Simulation summary

Within r2SCAN, HLu2NbO6 in P1, #1 is found to have a volume of the conventional unit cell (40 atoms) of 447.2 Å³.

LaO3Ti in P3m1, #156 was studied in PBEsol, where its cell volume V (5 atoms) equals 64.23 Å³.

F6NiPt in R-3, #148 was studied in r2SCAN+rVV10, where its unit-cell volume (hexagonal axes) equals 276.7 Å³ and its number of atoms in the cell equals 24.

4H-PbI2 in P63mc was studied in rev-vdW-DF2, where its unit cell volume equals 254.9 Å³ and its number of atoms in the cell equals 6.

Within r2SCAN, Li2NbO6V in P4/m, #83 is found to have a unit cell volume (10 atoms) of 104.0 Å³.

Within r2SCAN, CN4Nb2Ta3 in P3m1, #156 is found to have a unit-cell volume (Z = 1) of 109.3 Å³ and a volume per atom of 10.93 Å³.

Cl8NaPu3 in R-3m, #166 was studied in r2SCAN+rVV10, where its unit cell volume (hexagonal axes, 36 atoms) equals 934.2 Å³ and its volume per atom equals 25.95 Å³.

Within HSE06+D3, At2ClLu in R3m, #160 is found to have a cell volume (hexagonal axes) of 432.0 Å³ and a number of atoms in the cell of 12.